Ti2CSn in R-3m, #166; vdW-DF2; formation energy: -0.6 eV/atom
YRh2B2C in I4/mmm, #139; DFT-r2SCAN; rms displacement at 298 K (C, c): 0.069 Å; rms displacement at 298 K (C, perpendicular to c): 0.084 Å
Mn4O7 in P-1, #2; derived from displacements and Berry phases for the dielectric response (r2SCAN); lowest polar vibration: 178 cm⁻¹
pilsenite (Bi4Te3), p-type conduction; r2SCAN + spin-orbit coupling (remark: The undoped crystal's own electrons and holes change the coefficient by 10 μV/K or more up to 10¹⁹ per cm³ at 300 K, up to 10²⁰ at 600 K and up to 10²⁰ at 900 K, and the second set's often at heavier doping and lower temperature too. Those values, of which some even have their sign reversed, hang on the overlap, and on giving electrons and holes the same relaxation time. r2SCAN can close a real gap); highest power factor over relaxation time (300 K): 20 ×10¹⁰ W/(m K² s)
amorphous SiO2-Al2O3-B2O3 (molar ratio 68.4:23.7:7.9); r2SCAN+rVV10 (remark: a learned potential made the glass); electronic dielectric constant: 2.30; static dielectric constant: 4.77
CsCe(BO3)(CO3) in P-1, #2; r2SCAN+rVV10; bulk modulus: 65 GPa
AgHgSbSe2 in P21/m, #11; r2SCAN + spin-orbit coupling (remark: The undoped crystal's own electrons and holes change the coefficient by 10 μV/K or more up to 10¹⁸ per cm³ at 300 K, up to 10¹⁹ at 600 K and up to 10²⁰ at 900 K, and the second set's often at heavier doping and lower temperature too. Those values, of which some even have their sign reversed, hang on the gap, and on giving electrons and holes the same relaxation time. r2SCAN usually makes a gap too narrow. HSE06 gives these bands a gap of 0.33 eV); undoped conductivity over relaxation time (third, 300 K): 0.011 ×10¹⁸ per Ω m s; undoped conductivity over relaxation time (third, 600 K): 0.34 ×10¹⁸ per Ω m s; undoped conductivity over relaxation time (third, 900 K): 1.3 ×10¹⁸ per Ω m s
1:2 ordered perovskite Ba3MgNb2O9 (01-11) covered by tetragonal AgLaOS (001); r2SCAN+rVV10 with HSE06 band edges; valence offset (film less substrate): 1.84 eV; conduction offset (film less substrate): -0.03 eV
CsTmSiS4 in P212121, #19; DFT-HSE06 (remark: 4f moments left out); magnetic moment: 0.0 μB/atom
RuBrF4 in P1, #1; r2SCAN+rVV10; energy above hull: 40 meV/atom; cohesive energy: 3.54 eV/atom; density: 3.86 g/cm³
Gd2IrO6 in P212121, #19; DFT-r2SCAN; sizes of spin moments (with spin-orbit coupling, Gd): 6.82 μB; sizes of spin moments (with spin-orbit coupling, Ir): 1.03 μB
wurtzite indium phosphide in P63mc, #186, carbon atom occupying a phosphorus lattice site (CP), at the defect's most favorable μ limit; r2SCAN+rVV10 with HSE06 band edges; formation energy with Fermi level in mid gap: 2.34 eV
NiCo2PdTe6 in R3, #146; DFT-r2SCAN; electrons per atom (filled shells, Te 5s): 1.9; band centre from the Fermi level (filled shells, Te 5s): -11.82 eV; electrons per atom (filled shells, Te 5p): 4.2; band centre from the Fermi level (filled shells, Te 5p): -3.60 eV
MgCd3Te4 in Amm2, #38, electrons as charge carriers; r2SCAN + spin-orbit coupling; Seebeck coefficient at 600 K (doping 1e+18 per cm³): -316 μV/K; Seebeck coefficient at 600 K (doping 1e+19 per cm³): -141 μV/K; Seebeck coefficient at 600 K (doping 1e+20 per cm³): -45 μV/K
Ba3CuSi2 in Pnma, #62; DFT-r2SCAN; resistivity times mean free path along worst axis: 274 ×10⁻¹⁶ Ω m²
zinc chromate in Cmcm, #63, 600 K; DFT-r2SCAN; median free path (heat carriers): 7.6 nm; median speed (heat carriers): 2.9 km/s; median lifetime (heat carriers): 2.4 ps